Simulation summary

With r2SCAN meta-GGA, we obtain for MgBeBN (P-3m1, No. 164) a r2SCAN logarithmically averaged phonon energy ħω_log of 61.7 meV, a λ<sub>L</sub> (clean limit, r2SCAN) of 89 nm, an intrinsic coherence length ξ<sub>0</sub> from r²SCAN of 43 nm, a relative spread of the superconducting gap Δ<sub>k</sub> across the Fermi surface in r2SCAN of 163 % and a twice the first moment of the Eliashberg function α²F(ω) in r2SCAN of 2900 meV².